Computed values

Q: What does HSE06 give for SnTcO4 (space group I41md)?
A: The mean altermagnetic splitting in HSE06 is 0.146 eV.

Task: estimate the r²SCAN result for orthorhombic GaLa2Rh2 (space group Cmce, orthorhombic).
Answer: elastic constant (C11) 142 GPa, elastic constant (C12) 58.8 GPa, elastic constant (C13) 68.7 GPa, elastic constant (C22) 94.3 GPa, elastic constant (C23) 104 GPa and elastic constant (C33) 127 GPa

Q: What does r²SCAN give for rhombohedral AgF6Pu (space group R-3, rhombohedral)?
A: The magnetisation is 0.24 T.

Task: estimate the r2SCAN+rVV10 result for a film of Al(111) on B-ended aluminium diboride-type AlB2(10−14).
Answer: work of separation 2.11 J/m², work of adhesion (at most twice the metal's surface energy) 2.06 J/m², contact angle 0 degrees and spacing 1.58 Å